Calculated properties

Formula & Space group & Functional & Mean net atomic charge of Nb from Bader analysis [e] & Mean net atomic charge of P from Bader analysis [e] & Mean net atomic charge of S from Bader analysis [e] & Mean net atomic charge of Cl from Bader analysis [e] \\
\hline
Cl5NbP4S10 & No. 2 & r²SCAN+rVV10 & 2.41 & 1.67 & -0.66 & -0.50 \\